{"formula": "glassy Te0.88Ga0.12", "xc": "r2SCAN+rVV10", "remark": "a learned potential made the glass", "density (d) [g/cm3]": 5.628, "Young modulus [GPa]": 21.054, "mean coordination": 2.547, "average bond distance [Å]": 2.780, "formation energy [eV atom⁻¹]": -0.002}
{"formula": "glassy Si0.38Al0.33Hf0.29O1.84", "xc": "r2SCAN+rVV10", "remark": "a learned potential made the glass", "mass per unit volume [g/cm3]": 4.75}
{"formula": "Co2Cu", "sg": "I4/mmm, no. 139", "xc": "PBEsol", "theoretical density [g/cm3]": 9.371, "mean nearest-neighbour (NN) spacing [Å]": 2.410, "unit-cell parameter a [Å]": 2.498, "lattice constant c [Å]": 10.30, "mean bond length at the Cu site for 12-fold coordination [Å]": 2.509}
{"formula": "amorphous Sn74In26 oxide", "xc": "r2SCAN+rVV10", "remark": "a learned potential made the glass", "density (d) [g/cm3]": 6.732, "Young modulus [GPa]": 129.873, "average cation coordination number": 5.871, "average bond distance [Å]": 2.092, "formation energy [eV atom⁻¹]": -1.759}
{"formula": "VAu", "sg": "P4/nmm, no. 129", "xc": "r²SCAN", "theoretical density [g/cm3]": 13.29, "mean nearest-neighbour (NN) spacing [Å]": 2.669, "unit-cell parameter a [Å]": 3.195, "lattice constant c [Å]": 6.069, "average distance from the V site to its 14 nearest neighbors [Å]": 2.871}
{"formula": "V2C", "sg": "P-3m1", "xc": "PBEsol", "theoretical density [g/cm3]": 5.96, "energy relative to competing phases [meV atom⁻¹]": 18, "electronic DOS g(EF) [per eV per atom]": 0.43, "observed": "density 5.75 g/cm³ (Mo2C type, x-ray)"}
{"formula": "CuCoGaO4", "sg": "Imma, no. 74", "xc": "r2SCAN+U", "theoretical density [g/cm3]": 5.94}
{"formula": "Sr4Ga4Al3Ge16", "sg": "P-43n, no. 218", "xc": "r²SCAN", "theoretical density [g/cm3]": 5.11, "atomisation energy per atom [eV atom⁻¹]": 3.68, "electronic DOS g(EF) [per eV per atom]": 0.166}
{"formula": "Mn2Pt5Zn", "sg": "Pbam, no. 55", "xc": "r²SCAN", "theoretical density [g/cm3]": 16.21, "energy relative to competing phases [meV atom⁻¹]": 4, "atomisation energy per atom [eV atom⁻¹]": 5.14, "electronic DOS g(EF) [per eV per atom]": 0.39}
{"formula": "amorphous Hf72Ta28 oxide", "xc": "r2SCAN+rVV10", "remark": "a learned potential made the glass", "density (d) [g/cm3]": 8.980, "Young modulus [GPa]": 134.717, "average cation coordination number": 6.250, "average bond distance [Å]": 2.071, "formation energy [eV atom⁻¹]": -3.509}
{"formula": "amorphous Si78Al22 oxynitride with 60% N", "xc": "r2SCAN+rVV10", "remark": "a learned potential made the glass", "density (d) [g/cm3]": 2.899, "Young modulus [GPa]": 178.016, "average cation coordination number": 4.029, "average bond distance [Å]": 1.735, "formation energy [eV atom⁻¹]": -1.797}
{"formula": "Cu3Ge5P6", "sg": "I-43m, no. 217", "xc": "r2SCAN+rVV10", "theoretical density [g/cm3]": 4.99, "energy relative to competing phases [meV atom⁻¹]": 84, "atomisation energy per atom [eV atom⁻¹]": 3.90}
{"formula": "PdRu2O4", "sg": "P21/c, no. 14", "xc": "r²SCAN", "theoretical density [g/cm3]": 7.85, "energy relative to competing phases [meV atom⁻¹]": 83, "atomisation energy per atom [eV atom⁻¹]": 4.95, "electronic DOS g(EF) [per eV per atom]": 0.50}
{"formula": "ceria (CeO2)", "sg": "Fm-3m", "xc": "r²SCAN", "theoretical density [g/cm3]": 7.11, "energy relative to competing phases [meV atom⁻¹]": -129, "atomisation energy per atom [eV atom⁻¹]": 6.94, "observed": "density 7.3 g/cm³ (cubic)"}
{"formula": "Zr5Zn", "sg": "P4/mmm", "xc": "r²SCAN", "theoretical density [g/cm3]": 6.617, "mean nearest-neighbour (NN) spacing [Å]": 3.048, "unit-cell parameter a [Å]": 3.237, "lattice constant c [Å]": 12.49, "average distance from the Zn site to its 12 nearest neighbors [Å]": 3.018}
{"formula": "SrI2", "sg": "P42/mnm, no. 136", "xc": "r²SCAN", "theoretical density [g/cm3]": 3.84, "energy relative to competing phases [meV atom⁻¹]": 20, "atomisation energy per atom [eV atom⁻¹]": 3.37, "observed": "SrI2 (Pbca): density 4549 kg/m³ (298 K), cohesive energy 234.3 kcal/mol, or 3.387 eV per atom (298 K)"}